- orthorhombic CuMgRhO4 (space group Imma, #74): r2SCAN+U absolute value of the nuclear quadrupole coupling constant of magnesium 1.09 MHz, frequency of the uppermost Mg NQR line 0.327 MHz, electric field gradient (EFG) V<sub>zz</sub> at rhodium nuclei -8.29 ×10²¹ V/m², (V<sub>xx</sub> − V<sub>yy</sub>)/V<sub>zz</sub> at the Rh site 1
- BaCu<sub>2</sub>Ge<sub>2</sub>O<sub>7</sub> (space group #62): r2SCAN+U absolute value of the nuclear quadrupole coupling constant of copper 43.0 MHz, frequency of the uppermost Cu NQR line 21.8 MHz, electric field gradient (EFG) V<sub>zz</sub> at germanium nuclei 7.95 ×10²¹ V/m², (V<sub>xx</sub> − V<sub>yy</sub>)/V<sub>zz</sub> at the Ge site 0.71, absolute value of the nuclear quadrupole coupling constant of germanium 37.7 MHz, frequency of the uppermost Ge NQR line 6.02 MHz
- B<sub>4</sub>MgMn (space group #191): r²SCAN absolute value of the nuclear quadrupole coupling constant of manganese 17.8 MHz, frequency of the uppermost Mn NQR line 5.33 MHz, electric field gradient (EFG) V<sub>zz</sub> at boron nuclei 1.41 ×10²¹ V/m², (V<sub>xx</sub> − V<sub>yy</sub>)/V<sub>zz</sub> at the B site 0.00, absolute value of the nuclear quadrupole coupling constant of boron 1.38 MHz, frequency of the uppermost B NQR line 0.692 MHz
- Cl<sub>8</sub>KLiNp<sub>2</sub> (space group #2): r2SCAN+U absolute value of the nuclear quadrupole coupling constant of lithium 0.114 MHz, frequency of the uppermost Li NQR line 0.058 MHz
- tetragonal ErNi2Ge2 (space group I4/mmm, #139): r²SCAN absolute value of the nuclear quadrupole coupling constant of germanium 33.9 MHz, frequency of the uppermost Ge NQR line 5.65 MHz
- Ga<sub>2</sub>Si<sub>2</sub>Sr (space group #164): r²SCAN absolute value of the nuclear quadrupole coupling constant of gallium 17.6 MHz, frequency of the uppermost Ga NQR line 8.78 MHz, electric field gradient (EFG) V<sub>zz</sub> at silicon nuclei -1.08 ×10²¹ V/m², (V<sub>xx</sub> − V<sub>yy</sub>)/V<sub>zz</sub> at the Si site 0.00
- GeV4S8 (space group F-43m): r²SCAN absolute value of the nuclear quadrupole coupling constant of vanadium 2.50 MHz, frequency of the uppermost V NQR line 0.526 MHz
- BaLa2MgRu (space group P4/mmm): r²SCAN absolute value of the nuclear quadrupole coupling constant of lanthanum 21.4 MHz, frequency of the uppermost La NQR line 4.57 MHz, electric field gradient (EFG) V<sub>zz</sub> at magnesium nuclei -3.24 ×10²¹ V/m², (V<sub>xx</sub> − V<sub>yy</sub>)/V<sub>zz</sub> at the Mg site 0.00, absolute value of the nuclear quadrupole coupling constant of magnesium 15.6 MHz, frequency of the uppermost Mg NQR line 4.67 MHz